Calculated properties

formula; symmetry; theory; result
half-Heusler LuNiSb; F4̄3m; r2SCAN; "volume of the conventional unit cell 241.2 Å³; number of atoms in the cell 12"
monoclinic SnTe₄Tl₂Zn₂; C2/m; PBEsol; "volume of the conventional unit cell 542.9 Å³; number of formula units Z 2; volume per atom 30.16 Å³"
rhombohedral AsBGaSb; R3m; r2SCAN; volume of the conventional unit cell (hexagonal axes, 12 atoms) 246.2 Å³
monoclinic AsNbO₅; Cc; PBE; "volume of the conventional unit cell (Z = 4) 353.2 Å³; volume per atom 12.62 Å³"
monoclinic F₁₂Pu₂Rb₅; C2/m; r2SCAN; "volume of the conventional unit cell 755.1 Å³; number of formula units Z 2"
ScAlNb2Te6; P-3m1; r2SCAN+rVV10; "volume of the conventional unit cell 1132 Å³; number of formula units Z 4; volume per atom 28.29 Å³"
tetragonal BiOI; P4/nmm; optB86b-vdW; "volume of the conventional unit cell (6 atoms) 148.1 Å³; volume per atom 24.69 Å³"
WIn2OF5; I4mm; PBEsol; "volume of the conventional unit cell 328.2 Å³; number of formula units Z 2"
orthorhombic ordered Sn₀.₅Ge₂.₅C; Cmm2; HSE06; volume of the conventional unit cell (16 atoms) 288.4 Å³
monoclinic HfI₆K₂; C2/m; r2SCAN+rVV10; "volume of the conventional unit cell 731.9 Å³; number of formula units Z 2; volume per atom 40.66 Å³"
ScRh2Si; Cmcm; r2SCAN; volume of the conventional unit cell (16 atoms) 238.2 Å³
monoclinic C₅NZr₆; C2/m; LDA; "volume of the conventional unit cell 296.6 Å³; number of formula units Z 2"